Mg2Al2Te4Se [P-3m1], -0.5% uniaxial strain along [1-100] / rVV10 (remark: without LO-TO splitting) / highest zone-center phonon 390 cm-1
trigonal Pb$_{2}$NaRbP$_{2}$ [P3m1] / HSE06 / formation energy -0.27 eV/atom
orthorhombic Bi$_{2}$IrSc$_{5}$ [Pnma] / r²SCAN / mean Bader charge (Sc) 1.42 e / mean Bader charge (Ir) -3.27 e / mean Bader charge (Bi) -1.92 e
Mn2Cu5Au5 [C2/m] / r²SCAN / states at the Fermi level per eV per atom of its element (Mn 3d) 0.33 / states at the Fermi level per eV per atom of its element (Cu 3d) 0.10 / states at the Fermi level per eV per atom of its element (Au 5d) 0.075